Calculated properties

With DFT-r2SCAN, we obtain for RhPd2In6 intermetallic (P-3m1) an energy above the convex hull of 27 meV atom⁻¹, an energy of cohesion of 3.57 eV/atom, an electronic DOS g(EF) of 0.42 per eV per atom, a bare linear specific-heat coefficient γb of 9.00 mJ/(mol K²) and a calculated density of 8.61 g/cm³.
Calculations on As3Se4 (C2/m) with r2SCAN+rVV10 yield an energy above the convex hull of 123 meV atom⁻¹, an energy of cohesion of 2.86 eV/atom, an electronic DOS g(EF) of 0.23 per eV per atom, a bare linear specific-heat coefficient γb of 3.78 mJ/(mol K²) and a calculated density of 5.54 g/cm³.
Calculations on TmNi4B (P6/mmm) with DFT-r2SCAN yield an energy above the convex hull of 0.0 meV atom⁻¹, an electronic DOS g(EF) of 0.38 per eV per atom, a bare linear specific-heat coefficient γb of 5.34 mJ/(mol K²) and a calculated density of 9.66 g/cm³.
Calculations on Co14NiGe (cobalt nickel germanide) (Amm2) with DFT-r2SCAN yield an energy above the convex hull of 51 meV atom⁻¹, an energy of cohesion of 4.65 eV/atom, an electronic DOS g(EF) of 0.66 per eV per atom, a bare linear specific-heat coefficient γb of 24.8 mJ/(mol K²) and a calculated density of 9.16 g/cm³.
Calculations on Cr3Ni intermetallic (Cmmm) with DFT-r2SCAN yield an energy above the convex hull of 68 meV atom⁻¹, an energy of cohesion of 3.71 eV/atom, an electronic DOS g(EF) of 0.68 per eV per atom, a bare linear specific-heat coefficient γb of 6.44 mJ/(mol K²) and a calculated density of 7.24 g/cm³.
Calculations on Ni2AlP (nickel aluminum phosphide) (P21/c) with DFT-r2SCAN yield an energy above the convex hull of 48 meV atom⁻¹, an energy of cohesion of 4.63 eV/atom, an electronic DOS g(EF) of 0.28 per eV per atom, a bare linear specific-heat coefficient γb of 2.68 mJ/(mol K²) and a calculated density of 5.97 g/cm³.
With DFT-r2SCAN, we obtain for Ta4InGaC2 (tantalum indium gallium carbide) (P-6m2) an energy above the convex hull of 32 meV atom⁻¹, an energy of cohesion of 7.06 eV/atom, an electronic DOS g(EF) of 0.39 per eV per atom, a bare linear specific-heat coefficient γb of 7.44 mJ/(mol K²), a calculated density of 13.05 g/cm³ and an energy of formation including the spin-orbit interaction of -0.521 eV/atom.
Calculations on Mg3PdGa3Si2 (P-62m) with DFT-r2SCAN yield an energy above the convex hull of 32 meV atom⁻¹, an energy of cohesion of 3.27 eV/atom, an electronic DOS g(EF) of 0.17 per eV per atom, a bare linear specific-heat coefficient γb of 3.60 mJ/(mol K²) and a calculated density of 4.81 g/cm³.